{"formula": "Ba2SrMoO6", "sg": "Fm-3m", "xc": "DD-r²SCANH", "calculated smallest direct gap [eV]": 4.275}
{"formula": "Pd8AgGa2", "sg": "C2/m", "xc": "r2SCAN", "reflectance (450 nm) [%]": 54, "reflectance (550 nm) [%]": 58, "reflectance (633 nm) [%]": 61, "reflectance (650 nm) [%]": 61}
{"formula": "SrTaO2N", "sg": "Ima2", "xc": "HSE06", "electronic permittivity": 6.10, "refractive index": 2.47, "birefringence": 0.521, "reflectance below the gap": 0.180, "electronic polarisability [Å³ per formula unit]": 9.84}
{"formula": "CuGa2AsS2", "sg": "I-4m2", "xc": "HSE06", "magnetic moment [μB/atom]": 0.00}